Task: estimate the r2SCAN+rVV10 with HSE06 band edges result for the Si vacancy (V_Si) in Ba3Si2As4 (space group C2/c, No. 15) (remark: further charges may be stable).
Answer: zero-phonon line (ZPL) for electron capture at q = +1 0.71 eV, reorganization energy for electron capture by the q = +1 defect 0.64 eV, average vibrational quantum for electron capture by a centre of charge +1 6 meV, lower bound to the Huang-Rhys S factor for electron capture at a centre in charge state +1 103.3 and classical electron capture barrier for charge state +1 0.00 eV

Q: What does r2SCAN+rVV10 with HSE06 band edges give for F replacing O (F_O) in vanadia (V2O5) (space group C2/m, No. 12) (4i position, fractional coordinates 0.15, 0, 0.48) (remark: further charges may be stable)?
A: The 0–0 transition energy for hole capture starting from charge state 0 is 2.62 eV, the structural relaxation energy after a defect of charge 0 captures a hole is 0.38 eV, the average vibrational quantum for hole capture by a center of charge 0 is 82 meV, the lower limit of the Huang-Rhys parameter for hole capture at q = 0 is 4.7, the classical hole capture barrier (q = 0) is 3.26 eV and the emission peak energy for radiative hole capture in charge state 0 is 2.24 eV.

Task: estimate the r2SCAN with HSE06 band edges result for a Ge antisite on the Li site (Ge_Li) in lithium calcium germanate (Li2CaGeO4) (space group I-42m, No. 121).
Answer: zero-phonon line (ZPL) for electron capture at q = +2 3.46 eV, reorganization energy for electron capture by the q = +2 defect 1.46 eV, average vibrational quantum for electron capture by a centre of charge +2 63 meV, lower bound to the Huang-Rhys S factor for electron capture at a centre in charge state +2 23.0, classical electron capture barrier for charge state +2 0.69 eV and vertical emission energy for radiative electron capture by the +2 state 2.00 eV

Q: What does r2SCAN with HSE06 band edges give for Al replacing Sn (Al_Sn) in strontium tin oxide (SrSnO3) (space group Cmcm, No. 63) (remark: further charges may be stable)?
A: The zero-phonon line (ZPL) for electron capture at q = 0 is 2.43 eV, the reorganization energy for electron capture by the q = 0 defect is 1.15 eV, the average vibrational quantum for electron capture by a centre of charge 0 is 51 meV, the lower bound to the Huang-Rhys S factor for electron capture at a centre in charge state 0 is 22.6, the classical electron capture barrier for charge state 0 is 0.35 eV and the vertical emission energy for radiative electron capture by the 0 state is 1.27 eV.

Task: estimate the r2SCAN with HSE06 band edges result for Mn replacing Ge (Mn_Ge) in rutile germanium oxide (space group P42/mnm, No. 136).
Answer: 0–0 transition energy for hole capture starting from charge state -1 3.20 eV, structural relaxation energy after a defect of charge -1 captures a hole 0.95 eV, average vibrational quantum for hole capture by a center of charge -1 88 meV, lower limit of the Huang-Rhys parameter for hole capture at q = -1 10.8, classical hole capture barrier (q = -1) 1.33 eV and emission peak energy for radiative hole capture in charge state -1 2.25 eV

Q: What does r2SCAN with HSE06 band edges give for Sn on Bi's site in Bi14Mo5O36 (space group C2) (site 4c at 0.24 0.0 0.81)?
A: The zero-phonon line (ZPL) for electron capture at q = 0 is 2.00 eV, the reorganization energy for electron capture by the q = 0 defect is 1.11 eV, the average vibrational quantum for electron capture by a centre of charge 0 is 47 meV, the classical electron capture barrier for charge state 0 is 0.18 eV, the vertical emission energy for radiative electron capture by the 0 state is 0.89 eV and the spectral width of the emission at T = 300 K (e⁻ capture, initial q = 0) is 0.63 eV.

Q: What does r2SCAN with HSE06 band edges give for O vacancy in Nb2O5 (space group P1) (site 1a at 0.86 0.31 0.41) (remark: further charges may be stable)?
A: The 0–0 transition energy for hole capture starting from charge state +1 is 2.24 eV, the structural relaxation energy after a defect of charge +1 captures a hole is 0.89 eV, the average vibrational quantum for hole capture by a center of charge +1 is 80 meV, the lower limit of the Huang-Rhys parameter for hole capture at q = +1 is 11.1 and the emission peak energy for radiative hole capture in charge state +1 is 1.34 eV.

Task: estimate the r2SCAN with HSE06 band edges result for the O vacancy (V_O) in 2H-copper scandium oxide (space group P63/mmc, No. 194) (remark: further charges may be stable).
Answer: zero-phonon line (ZPL) for electron capture at q = +1 2.51 eV, reorganization energy for electron capture by the q = +1 defect 0.52 eV, average vibrational quantum for electron capture by a centre of charge +1 43 meV, lower bound to the Huang-Rhys S factor for electron capture at a centre in charge state +1 11.9, classical electron capture barrier for charge state +1 1.93 eV and vertical emission energy for radiative electron capture by the +1 state 2.00 eV

Task: estimate the r2SCAN with HSE06 band edges result for Mg replacing Na (Mg_Na) in RbNa2TmF6 (space group R3, No. 146) (site 3a: 0 0 0.22) (remark: further charges may be stable).
Answer: 0–0 transition energy for hole capture starting from charge state 0 7.44 eV, structural relaxation energy after a defect of charge 0 captures a hole 1.87 eV, average vibrational quantum for hole capture by a center of charge 0 34 meV, lower limit of the Huang-Rhys parameter for hole capture at q = 0 55.7, classical hole capture barrier (q = 0) 4.15 eV and emission peak energy for radiative hole capture in charge state 0 5.57 eV

Q: What does r2SCAN with HSE06 band edges give for Ca replacing Ge (Ca_Ge) in zinc-blende GeSi (space group F-43m, No. 216) (remark: further charges may be stable)?
A: The zero-phonon line (ZPL) for electron capture at q = 0 is 0.60 eV and the average vibrational quantum for electron capture by a centre of charge 0 is 24 meV.

Q: What does r2SCAN with HSE06 band edges give for interstitial H (H_i) in sulvanite-type copper tantalum sulfide?
A: The zero-phonon line (ZPL) for electron capture at q = +1 is 1.50 eV, the reorganization energy for electron capture by the q = +1 defect is 0.60 eV, the vertical emission energy for radiative electron capture by the +1 state is 0.90 eV and the spectral width of the emission at T = 300 K (e⁻ capture, initial q = +1) is 0.46 eV.

Task: estimate the DD-RSH-CAM result for Ti on Si's site in Si2ON2 (space group Cmc21).
Answer: 0–0 transition energy for hole capture starting from charge state -1 4.80 eV, structural relaxation energy after a defect of charge -1 captures a hole 1.10 eV, average vibrational quantum for hole capture by a center of charge -1 108 meV, lower limit of the Huang-Rhys parameter for hole capture at q = -1 10.3 and emission peak energy for radiative hole capture in charge state -1 3.69 eV